Within r²SCAN, rhombohedral CrN2W in R-3m, #166 is found to have a cell volume (hexagonal axes) of 378.0 Å³ and a number of atoms in the cell of 36.

Within GGA-PBEsol, trigonal CrHfO2 in P321, #150 is found to have a cell volume (Z = 3) of 132.3 Å³.

tetragonal Cu2HgSnTe4 in I-42m, #121 was studied in r²SCAN, where its cell volume (Z = 2) equals 484.3 Å³.

Within r²SCAN+rVV10, monoclinic C6H6CuN2O4 in C2/c, #15 is found to have a cell volume of 734.2 Å³ and a number of formula units Z of 4.

hexagonal NiTlY in P-62m, #189 was studied in r²SCAN, where its cell volume equals 183.2 Å³ and its number of atoms in the cell equals 9.

rhombohedral In2O6PbZr in R32, #155 was studied in GGA-PBE, where its cell volume (hexagonal axes, 30 atoms) equals 421.6 Å³.

Within r²SCAN, Hf3TaRu2 in P4/mmm is found to have a cell volume of 107.2 Å³ and a number of atoms in the cell of 6.

Within GGA-PBEsol, tetragonal barium metatitanate is found to have a cell volume (Z = 1) of 63.38 Å³.

rhombohedral Co3RuZr2 in R-3m, #166 was studied in HSE (remark: doubtful: the cells may be in different spin or electronic states, so their differences needn't come from the stated change), where its cell volume (hexagonal axes) equals 251.2 Å³ and its number of atoms in the cell equals 18.

triclinic MoO12TeW2 in P1, #1 was studied in GGA-PBE, where its cell volume (16 atoms) equals 220.3 Å³ and its volume per atom equals 13.77 Å³.

monoclinic Al2As3B2P in Cm, #8 was studied in HSE, where its cell volume equals 281.0 Å³, its number of atoms in the cell equals 16 and its volume per atom equals 17.56 Å³.

monoclinic HfI2Se2 in C2/m, #12 was studied in BEEF-vdW, where its cell volume equals 709.9 Å³ and its number of atoms in the cell equals 20.

hexagonal Br2FLa in P63/mmc, #194 was studied in r²SCAN+D3(BJ), where its cell volume equals 215.3 Å³ and its number of atoms in the cell equals 8.

Within r²SCAN, orthorhombic Cu3La2Pd in Fmmm, #69 is found to have a cell volume of 1013 Å³ and a number of atoms in the cell of 48.

tetragonal AgInMgTi in P4mm, #99 was studied in HSE, where its cell volume equals 76.30 Å³, its number of atoms in the cell equals 4 and its volume per atom equals 19.08 Å³.

rhombohedral Cs2N2Te in R-3m, #166 was studied in HSE, where its cell volume (hexagonal axes) equals 558.8 Å³, its number of atoms in the cell equals 15 and its volume per atom equals 37.25 Å³.

Within r²SCAN, TiMnSb in Pnma is found to have a cell volume (Z = 4) of 220.1 Å³.

Within MACE-MPA-0 (machine-learned potential), LiCaCoH6 in F-43m is found to have a cell volume (Z = 4) of 313.6 Å³.

Within r²SCAN+rVV10, monoclinic CrO9SU in P21/c, #14 is found to have a cell volume of 712.3 Å³, a number of formula units Z of 4 and a volume per atom of 14.84 Å³.

Within HSE03, tetragonal IrMo2Si3 in P4/mmm, #123 is found to have a cell volume (6 atoms) of 80.45 Å³.

beta-cristobalite silicon(IV) oxide in Fd-3m, #227 was studied in Tersoff (force field), where its cell volume equals 437.6 Å³ and its number of atoms in the cell equals 24.

Within SevenNet-l3i5 (machine-learned potential), PtCo3SiGe3 in Pm is found to have a cell volume of 110.7 Å³, a number of atoms in the cell of 8 and a volume per atom of 13.84 Å³.

Within rVV10, trigonal Pt2S5SeTi in P3m1, #156 is found to have a cell volume of 180.2 Å³ and a number of formula units Z of 1.

Within r²SCAN+rVV10, orthorhombic Cu2SSe2Si in Cmc21, #36 is found to have a cell volume (24 atoms) of 461.8 Å³.